1. tetragonal HfZrMo (space group No. 107): r²SCAN states at Fermi level with spin-orbit coupling 1.12 per eV per atom
2. trigonal Ba6NiPd (space group No. 163), (10-11) face, Ba termination above Ba and Pd: r²SCAN work function 2.2 eV
3. foordite (SnNb2O6), holes: HSE06 with spin–orbit coupling highest power factor over relaxation time (300 K) 6.5 ×10¹⁰ W/(m K² s), highest power factor over relaxation time (600 K) 14 ×10¹⁰ W/(m K² s), highest power factor over relaxation time (900 K) 20 ×10¹⁰ W/(m K² s)
4. tetragonal Ti2Rh (space group No. 139), at 300 K: r²SCAN frequency below which heat is carried (50%) 123 cm-1, frequency below which heat is carried (90%) 235 cm-1